Simulation summary

## BaHfN2 (P4/nmm)
time-dependent LDA results
main EELS peak energy (TDDFT): 25.5 eV